1. PTO (PbTiO$_{3}$) [C2/m]: r2SCAN+rVV10 computed band gap 2.70 eV
2. Sr$_{6}$La$_{3}$Cu$_{3}$Ti$_{3}$O$_{20}$ [Cm]: HSE06 computed band gap 1.66 eV
3. CsTl$_{2}$BrF$_{2}$ [P2$_{1}$/m]: HSE06 computed band gap 4.05 eV
4. Ag$_{3}$FeF$_{7}$ [Cm]: HSE06 computed band gap 0.91 eV
5. Ba4P2O [Cmce], +0.5% biaxial strain in the (001) plane: r2SCAN computed band gap 1.26 eV
6. zinc chloride (ZnCl$_{2}$) [I-42d]: HSE06 computed band gap 5.66 eV
7. ZrPdSn [F-43m]: HSE06 computed band gap 0.66 eV
8. In$_{5}$AlAs$_{6}$ [Pmm2]: r2SCAN0 computed band gap 1.49 eV
9. TaAu [Cmcm]: HSE12s computed band gap 0.00 eV
10. Ti2O(PO4)2·2H2O [P-1]: HSE06 computed band gap 4.51 eV
11. NiAs-type niobium monosulfide, -1.5% strain applied along the [11-20] axis: r2SCAN computed band gap 0.00 eV
12. normal spinel magnesium aluminate: SCAN0 computed band gap 8.40 eV
13. scandium dioxide (ScO$_{2}$) [C2/m]: HISS computed band gap 6.15 eV
14. red lead (Pb$_{3}$O$_{4}$), structure from r2SCAN relaxation: HSE06 with spin-orbit coupling computed band gap 2.03 eV [experimental value: band gap 2.1 eV (n-type)]
15. GaAlSeS, two-dimensional crystal, bilayer, one layer rotated by 180°, Se directly above Se: LDA computed band gap 1.51 eV
16. ScHfIrCo [F-43m], +2% biaxial strain in the (110) plane: vdW-DF computed band gap 0.00 eV